With r2SCAN+rVV10+SOC, we obtain for KSrI3 in Cmcm a volume of the unit cell of 853.0 Å³, a number of formula units Z of 4 and a volume per atom of 42.65 Å³.
Calculations on cubic LiGdCu₈Sb₆F₄₈ in Fm3̄m with r²SCAN yield a unit cell volume of 4204 Å³, a number of atoms in the cell of 256 and a volume per atom of 16.42 Å³.
With PBEsol+D3, we obtain for defect chalcopyrite zinc thiogallate a unit cell volume of 279.3 Å³ and a number of formula units Z of 2.
Calculations on Cs2PtH6 in Fm-3m with r²SCAN yield a volume of the unit cell of 723.6 Å³, a number of atoms in the cell of 36 and a volume per atom of 20.10 Å³.
With r²SCAN, we obtain for La2Sn2O7 in Fd-3m a volume of the conventional unit cell (88 atoms) of 1235 Å³ and a volume per atom of 14.03 Å³.
Calculations on Pb2CdSnS4 in R-3m with PET-OMat-S (machine-learned potential) yield a conventional cell volume (hexagonal axes, Z = 3) of 597.5 Å³.
With SevenNet-0 (machine-learned potential), we obtain for rhombohedral ScGaAlInO₆ in R3 a unit-cell volume (hexagonal axes, Z = 3) of 354.3 Å³.
Calculations on monoclinic barium yttrium sulfide (BaY₂S₃) in C2/m with PBEsol yield a volume of the conventional unit cell of 278.7 Å³ and a number of formula units Z of 2.
With r2SCAN+U, we obtain for CrRhO3 in R-3 a unit cell volume (hexagonal axes) of 305.1 Å³ and a number of formula units Z of 6.
With PET-OMat-S (machine-learned potential), we obtain for rhombohedral HgCdSTe in R3m a cell volume (hexagonal axes) of 755.1 Å³ and a number of formula units Z of 6.
With PET-OMat-S+D3(BJ) (machine-learned potential), we obtain for TiSi2O6 in C222 a volume of the unit cell of 284.4 Å³, a number of atoms in the cell of 18 and a volume per atom of 15.80 Å³.
With r2SCAN+rVV10, we obtain for Ra2AuBi in Fm-3m a cell volume of 611.0 Å³ and a number of formula units Z of 4.
With PBEsol, we obtain for GaAl3As4 in R3m a unit-cell volume (hexagonal axes, 24 atoms) of 558.3 Å³ and a volume per atom of 23.26 Å³.
With r²SCAN, we obtain for Zr4Co4ZnAg in C2/m a unit-cell volume of 319.5 Å³ and a number of formula units Z of 2.
Calculations on tetragonal Mg₅Pt₆Hg intermetallic in P4/mmm with r²SCAN yield a unit-cell volume (12 atoms) of 189.2 Å³.
With HSE06, we obtain for SrCa3GeSi in R-3m a unit-cell volume (hexagonal axes) of 1171 Å³ and a number of atoms in the cell of 36.
With r²SCAN, we obtain for orthorhombic potassium palladium selenide (K₂PdSe₂) in Immm a conventional cell volume of 271.1 Å³ and a number of atoms in the cell of 10.
With r²SCAN, we obtain for monoclinic scandium hafnium nitride (Sc₂Hf₃N₄) in C2/m a cell volume of 230.2 Å³ and a number of formula units Z of 2.
With r2SCAN+rVV10, we obtain for tetragonal Rb₄SeBr₂ in I4₁/amd a volume of the conventional unit cell (Z = 4) of 1159 Å³ and a volume per atom of 41.41 Å³.
Calculations on hexagonal Mg₃CuAu₂Al₃ intermetallic in P6̄2m with r²SCAN yield a conventional cell volume of 152.3 Å³ and a number of atoms in the cell of 9.
Calculations on orthorhombic YRhAl intermetallic in Pnma with PBE yield a cell volume V of 231.7 Å³ and a number of atoms in the cell of 12.
With r²SCAN, we obtain for cubic La₃Fe₄Ga₄ intermetallic in I4̄3m a cell volume of 452.8 Å³, a number of atoms in the cell of 22 and a volume per atom of 20.58 Å³.
Calculations on cubic AuIn₂ intermetallic in Fm3̄m with SCAN yield a cell volume V (12 atoms) of 271.9 Å³ and a volume per atom of 22.66 Å³.
With r²SCAN, we obtain for SrYScTe4 in P2/m a cell volume of 244.6 Å³ and a number of atoms in the cell of 7.
Calculations on V2CoNiSi2 in P-4m2 with PBEsol yield a cell volume V (Z = 1) of 78.69 Å³.
With PBE, we obtain for hexagonal niobium chromium germanide (NbCrGe) in P6̄2m a cell volume (Z = 3) of 133.3 Å³ and a volume per atom of 14.81 Å³.
With PET-OMat-S (machine-learned potential), we obtain for trigonal CoNiAl intermetallic in P3m1 a volume of the conventional unit cell of 72.77 Å³, a number of atoms in the cell of 6 and a volume per atom of 12.13 Å³.
With r²SCAN, we obtain for triclinic copper titanium iodide (Cu₅Ti₂I₁₃) in P1 a cell volume of 639.2 Å³ and a number of formula units Z of 1.
Calculations on monoclinic LaY₅As₃P₃ in Cm with PBEsol yield a cell volume V of 567.6 Å³ and a number of formula units Z of 2.
Calculations on hexagonal tungsten mononitride in P6₃/mmc with PET-OMAD-S (machine-learned potential) yield a unit cell volume of 39.93 Å³ and a number of atoms in the cell of 4.
Calculations on half-Heusler TiPtGe in F4̄3m with r²SCAN yield a unit cell volume of 210.3 Å³, a number of atoms in the cell of 12 and a volume per atom of 17.53 Å³.
Calculations on tetragonal yttrium platinum zinc germanide (Y₂Pt₄ZnGe₃) in P4̄m2 with r²SCAN yield a volume of the unit cell (Z = 1) of 182.6 Å³.